## hexagonal gallium monophosphide
PET-OMAD-S+D3(BJ) (machine-learned potential) results
unit cell volume: 78.18 Å³
number of atoms in the cell: 4
volume per atom: 19.54 Å³

## CaRhIrP2 (C2/m)
r2SCAN results
volume of the conventional unit cell: 354.0 Å³
number of atoms in the cell: 20

## TiBi2 (Fddd)
PET-OMat-S (machine-learned potential) results
cell volume (Z = 16): 1180 Å³

## CdZn3Te3S (Amm2, orthorhombic)
PET-MAD-S 1.6 (machine-learned potential) results
cell volume: 442.8 Å³
number of formula units Z: 2